| compound | symmetry | theory | ΔH_f [eV/atom] |
|---|---|---|---|
| TiNbAuZn | Pmmm | r2SCAN | -0.25 |
| Pd3CuAu | C2/c | r2SCAN | -0.08 |